Simulation summary

Q: What does DFT-r2SCAN give for orthorhombic Mn7Fe4CuO16 (C222) (remark: another spin order may be lower)?
A: The net magnetic moment per formula unit is 19.99 μB.